Computed values

When NaCa4AsO3 (No. 187) is calculated with DFT-PBE, the unit-cell volume is 213.9 Å³ and the number of formula units Z is 1.
We ran DFT-r2SCAN on Mg2InGa8 (No. 123) and found that its unit-cell volume (11 atoms) is 211.1 Å³.
When lutetium disilicide (No. 141) is calculated with DFT-PBEsol, the unit-cell volume (12 atoms) is 214.5 Å³ and the volume per atom is 17.87 Å³.
We ran DFT-PBEsol on MnPd4Ni (No. 2) and found that its unit-cell volume is 82.34 Å³ and its number of formula units Z is 1.
When GeSnSTe (R3m) is calculated with DFT-PBE, the unit-cell volume (hexagonal axes) is 324.4 Å³, the number of atoms in the cell is 12 and the volume per atom is 27.03 Å³.
We ran MACE-MPA-0 (machine-learned potential) on Na4HgP2 (No. 166) and found that its unit-cell volume (hexagonal axes, 21 atoms) is 548.0 Å³ and its volume per atom is 26.09 Å³.
When Cu2HgSnS3Se (No. 8) is calculated with vdW-DF2, the unit-cell volume is 402.9 Å³ and the number of atoms in the cell is 16.
We ran DFT-PBEsol on La4Ni8CuAgSb6 (I-42m) and found that its unit-cell volume (Z = 2) is 755.1 Å³.
When Co3FePdNi3 (No. 99) is calculated with SevenNet-l3i5 (machine-learned potential), the unit-cell volume is 94.04 Å³ and the number of atoms in the cell is 8.
We ran MACE-MPA-0 (machine-learned potential) on BaSr3ZnAu (No. 25) and found that its unit-cell volume (6 atoms) is 241.9 Å³.
We ran SevenNet-0 (machine-learned potential) on Ba3SrZr2Hf2O12 (No. 107) and found that its unit-cell volume (40 atoms) is 598.6 Å³.
When yttrium aluminum garnet (YAG) is calculated with r2SCANh, the unit-cell volume is 1722 Å³ and the number of atoms in the cell is 160.
When LaMo2Ge2C (No. 123) is calculated with vdW-DF3-opt2, the unit-cell volume (6 atoms) is 101.0 Å³.
We ran r2SCAN+rVV10 on VMoSe2Te2 (No. 156) and found that its unit-cell volume (Z = 2) is 278.1 Å³.
When HoIrGa (Pnma) is calculated with DFT-r2SCAN, the unit-cell volume (Z = 4) is 223.3 Å³.
We ran DFT-r2SCAN on In4AsP3 (No. 121) and found that its unit-cell volume is 422.6 Å³ and its number of atoms in the cell is 16.
We ran DFT (LDA) on Cd2ZnSTe2 (No. 44) and found that its unit-cell volume (12 atoms) is 328.5 Å³.
When CaTiIrAl (F-43m) is calculated with PET-OMat-S (machine-learned potential), the unit-cell volume (Z = 4) is 272.6 Å³ and the volume per atom is 17.04 Å³.
We ran DFT-HSE06 on Ga4NP2As (No. 160) and found that its unit-cell volume (hexagonal axes, 24 atoms) is 447.4 Å³ and its volume per atom is 18.64 Å³.
When Ni7Pd2B8 (No. 12) is calculated with DFT-r2SCAN, the unit-cell volume is 586.2 Å³ and the number of atoms in the cell is 68.
We ran DFT-r2SCAN on Ra2B2O5 (P-1) and found that its unit-cell volume is 300.6 Å³ and its number of formula units Z is 2.
We ran DFT-r2SCAN on MoRe3 (No. 225) and found that its unit-cell volume is 240.2 Å³ and its number of formula units Z is 4.
When TaNb4C5 (No. 12) is calculated with PET-OMAD-S (machine-learned potential), the unit-cell volume (20 atoms) is 220.3 Å³.
We ran DFT-PBEsol on Mg4PbSi (No. 160) and found that its unit-cell volume (hexagonal axes, 18 atoms) is 418.7 Å³.
When GaAlP2 (No. 160) is calculated with PET-OMat-S+D3(BJ) (machine-learned potential), the unit-cell volume (hexagonal axes, 12 atoms) is 242.6 Å³ and the volume per atom is 20.22 Å³.
We ran DFT-HSE06 on Sc2TeSe2 (No. 71) and found that its unit-cell volume is 270.1 Å³ and its number of formula units Z is 2.
We ran DFT-r2SCAN on LaZnGe (P63/mmc) and found that its unit-cell volume is 138.9 Å³ and its number of formula units Z is 2.
When NaMgBi (No. 216) is calculated with AM05, the unit-cell volume (Z = 4) is 356.5 Å³.
We ran DFT-PBEsol on CuAgAl2Se4 (No. 82) and found that its unit-cell volume (Z = 2) is 362.7 Å³.
When CaScCF (No. 10) is calculated with DFT-r2SCAN, the unit-cell volume is 1418 Å³ and the number of atoms in the cell is 80.
When Li2TiN2 (No. 164) is calculated with SevenNet-0 (machine-learned potential), the unit-cell volume is 45.03 Å³ and the number of atoms in the cell is 5.
When IrPd2Ge4 (P-1) is calculated with PET-MAD-S 1.6 (machine-learned potential), the unit-cell volume is 118.7 Å³ and the number of formula units Z is 1.